Simulation summary

Compound, Symmetry, Functional, Result
C18H10Br2N2O4, "P21/c, No. 14", r2SCAN+rVV10, "hole effective mass along c 2.1 m_0; b-axis hole mass mh,b 5.4 m_0"
At2GeLa2, "R-3m, No. 166", r2SCAN+rVV10, effective hole mass parallel to the ab plane 0.78 m_0; hole effective mass along c 8.9 m_0
Zn2PI, I-42d, r2SCAN+rVV10, effective hole mass parallel to the ab plane 0.56 m_0; hole effective mass along c 0.73 m_0
Ba3O9Sn2Zr, "P-3m1, No. 164", r2SCAN, effective hole mass parallel to the ab plane 2.0 m_0; hole effective mass along c 2.0 m_0
NaO4SiSm, "Pnma, No. 62", r2SCAN, "b-axis hole mass mh,b 1.5 m_0; hole effective mass along c 3.7 m_0"
N2Se2Sn, "C2/m, No. 12", r2SCAN+rVV10, "b-axis hole mass mh,b 0.42 m_0; hole effective mass along a 0.44 m_0"
Ca2CuF2O2, "I4/mmm, No. 139", r2SCAN, effective hole mass parallel to the ab plane 0.31 m_0
Ca2O4Ti, "Pnma, No. 62", r2SCAN, "b-axis hole mass mh,b 1.7 m_0; hole effective mass along c 4.2 m_0; hole effective mass along a 35 m_0"
BeBr4Cu2, "I-42m, No. 121", r2SCAN, effective hole mass parallel to the ab plane 2.0 m_0; hole effective mass along c 3.5 m_0
lutetium scandium oxide (LuScO3), "Pnma, No. 62", r2SCAN, "b-axis hole mass mh,b 1.1 m_0; hole effective mass along a 6.5 m_0; hole effective mass along c 6.9 m_0"
Ra3Sb2S8, P-3m1, r2SCAN+rVV10, effective hole mass parallel to the ab plane 0.76 m_0
β-NaSn, -, r2SCAN, effective hole mass parallel to the ab plane 0.30 m_0; hole effective mass along c 0.20 m_0
BrGd3S8Si2, "C2/c, No. 15", r2SCAN, "hole effective mass at 3° from the a axis 0.97 m_0; b-axis hole mass mh,b 3.6 m_0; mh at 3° to the (001) plane normal 20 m_0"
Bi4Ti3O12, Cc, r2SCAN, "b-axis hole mass mh,b 2.5 m_0; hole effective mass along c 5.0 m_0"
C6H17NO2P2, "P-1, No. 2", r2SCAN+rVV10, mh* (4° from b) 14 m_0
CuMgP, "P4/nmm, No. 129", r2SCAN, effective hole mass parallel to the ab plane 0.23 m_0; hole effective mass along c 0.45 m_0
Tl8HfMo6O24, C2/m, r2SCAN, "mh at 3° to the (100) plane normal 2.3 m_0; hole effective mass mh* at 3° from [001] 7.6 m_0; b-axis hole mass mh,b 8.9 m_0"
CuF6NaRh, "P42nm, No. 102", r2SCAN, effective hole mass parallel to the ab plane 7.3 m_0
Cs2O3S, "P-3m1, No. 164", r2SCAN, effective hole mass parallel to the ab plane 6.7 m_0; hole effective mass along c 1.7 m_0
Ba4Cu2O9Sm2, "P-4n2, No. 118", r2SCAN, hole effective mass along c 0.37 m_0
C10H10CuN6O6, "P-1, No. 2", r2SCAN+rVV10, hole effective mass along a direction 14° from [01−1] 33 m_0; hole effective mass at 12° from the a axis 46 m_0
Ag6As2O13V2, "C2/c, No. 15", r2SCAN, "hole effective mass along a 8.7 m_0; b-axis hole mass mh,b 14 m_0; hole effective mass mh* normal to the (001) plane 36 m_0"
CoNa6Se4, "P63mc, No. 186", r2SCAN, effective hole mass parallel to the ab plane 31 m_0; hole effective mass along c 7.2 m_0
GaLiO8V4, "I-4, No. 82", r2SCAN+U, effective hole mass parallel to the ab plane 4.2 m_0; hole effective mass along c 9.9 m_0